Calculated properties

- V4ZrN5 (space group I4/mmm): GFN1-xTB (tight binding) volume of the unit cell 174.9 Å³, number of formula units Z 2, volume per atom 8.745 Å³
- TiCo2PtSi4 (space group Pm): r2SCAN unit cell volume (Z = 1) 109.2 Å³
- Au2InSb (space group Pmmm): PBEsol unit-cell volume (4 atoms) 89.58 Å³
- SiS2 (space group P21/c): r²SCAN+D4 volume of the conventional unit cell (72 atoms) 1712 Å³